Simulation summary

hexagonal ErGaO₃ by DFT (r2SCAN) (remark: 4f moments left out) -> net moment 0.00 μB/formula unit
EuGa4Al8 (I4/mmm) by PBE+U (remark: another spin order may be lower) -> net moment 7.19 μB/formula unit
Rb3AcU2Te6 (C2/m) by r2SCAN+rVV10 -> magnetic moment 6.0 μB/formula unit
KLa₃Sc₂Ru₄As₄O₅ (P4/mmm, No. 123) by DFT (r2SCAN) -> magnetic moment per formula unit 0.00 μB
ZnGaPO (Pca2₁, No. 29) by r2SCAN+rVV10 -> net moment 0.00 μB/formula unit
NiMn2TiO6 (R3) by hybrid DFT (HSE06) -> net moment 4.0 μB/formula unit
MnCoNi₂ (I4/mmm, No. 139) by DFT (r2SCAN) -> net moment per formula unit 6.32 μB
CaBe2Si2 (I4/mmm) by DFT-PBE -> total spin moment 0.00 μB per formula unit
Ba₂DySbS₆ (Fm3̄m, No. 225) by HSEsol (remark: another spin order may be lower) -> magnetic moment 5.0 μB/formula unit
BaThAl (R-3m) by r2SCAN+rVV10 -> total spin moment per formula unit 0.00 μB
BiTeSe (P-1) by r2SCAN+rVV10 -> total magnetic moment 0.00 μB/formula unit
LaNi₂VO₇ (Pmmn, No. 59) by DFT (r2SCAN) -> net moment 0.00 μB/formula unit